First-principles data

DFT (r2SCAN) gives tetragonal Fe2Rh8Zn2SnPb3 (space group I4/mmm) (remark: another spin order may be lower) a total magnetization per formula unit of 8.30 μB.
DFT (r2SCAN) gives Ba3InPu2O9 (space group P-3m1) a net magnetic moment of 7.00 μB per formula unit.